NaAgHgSiSeTe3 in P1; SG4; mean electron mass: 0.13 electron masses
IrSe2F in C2/m; r²SCAN; mean electron mass: 0.40 electron masses
C$_{26}$H$_{34}$N$_4$ in No. 2, external pressure of 3 GPa; r2SCAN+rVV10; mean electron mass: 1.75 electron masses
RbLiZn$_3$O$_4$ in No. 8; r²SCAN; mean electron mass: 0.32 electron masses
PbHg3F8 in Pm-3m; r²SCAN; mean electron mass: 2.10 electron masses
C$_3$H$_5$NTe$_2$ in No. 2, external pressure of 4 GPa; rVV10; mean electron mass: 0.90 electron masses
BiScS$_3$ in No. 11; PBEsol (remark: doubtful); mean electron mass: 0.99 electron masses
Ba$_3$Ti$_2$VO$_8$ in No. 164; r2SCAN+U; mean electron mass: 4.20 electron masses
Mn$_5$(HPO$_4$)$_2$(PO$_4$)$_2$·4H$_2$O in No. 15; r2SCAN+U; mean electron mass: 0.49 electron masses
Rb2SnBr4 in Cmmm; r2SCAN+rVV10; mean electron mass: 0.84 electron masses
C$_{14}$H$_{17}$N$_5$O in No. 2; r2SCAN+rVV10; mean electron mass: 15.00 electron masses
Ca2CdBr6 in C2/m; rVV10; mean electron mass: 0.36 electron masses
SrCaCr$_2$O$_8$ in No. 119; SG4; mean electron mass: 1.36 electron masses
Li$_2$HfBr$_6$ in No. 162; r2SCAN+rVV10; mean electron mass: 3.10 electron masses
C$_{20}$H$_8$F$_2$Mn$_2$O$_8$S$_2$ in No. 2; rVV10 (remark: doubtful); mean electron mass: 7.08 electron masses
epsilon-MoO$_3$, under +1.5% shear between [100] and [010]; r²SCAN (remark: doubtful); mean electron mass: 1.08 electron masses
tetragonal Mo1 O8 Ti1 Y2 in I-4; r²SCAN; mean electron mass: 3.60 electron masses
AlSb$_3$Nb$_4$O$_{16}$ in No. 1; PBEsol (remark: doubtful: the cell isn't fully relaxed); mean electron mass: 1.65 electron masses
NaSr$_3$Y(PO$_4$)$_3$F in No. 147; r²SCAN; mean electron mass: 0.52 electron masses
CaAg$_2$S$_2$ in No. 164, external pressure of 5 GPa; LDA; mean electron mass: 0.15 electron masses
C$_3$H$_{10}$N$_9$NaO$_5$ in No. 7; r2SCAN+rVV10; mean electron mass: 19.00 electron masses
BaFeNpO5 in C2/c; r2SCAN+U; mean electron mass: 2.30 electron masses
Sr$_2$CeMnO$_6$ in No. 14; r2SCAN+U; mean electron mass: 11.00 electron masses
In$_3$Al$_2$Ga$_2$N$_2$As$_5$ in No. 8; AK13; mean electron mass: 0.08 electron masses
KLiTl2O2 in Cm; PBEsol; mean electron mass: 0.45 electron masses
PtS$_2$Cl$_6$ in No. 2; TASK (remark: doubtful); mean electron mass: 0.93 electron masses
Ca6N3HI2 in P-3m1; r²SCAN; mean electron mass: 1.30 electron masses
Li$_2$CaGeSe$_2$S$_2$ in No. 42; PBEsol; mean electron mass: 0.40 electron masses
ordered WS$_{1.5}$Se$_{0.5}$ in No. 8, (100) in-plane biaxial strain of -1.2%; r2SCAN+D3(BJ) (remark: doubtful); mean electron mass: 0.51 electron masses
Fr2CaH4 in I4/mmm; HSE06; mean electron mass: 0.51 electron masses
ScAlPAs in No. 156; WC; mean electron mass: 0.70 electron masses
C4Si in R3m, +2.4% uniaxial strain along [0001]; PBEsol; mean electron mass: 0.42 electron masses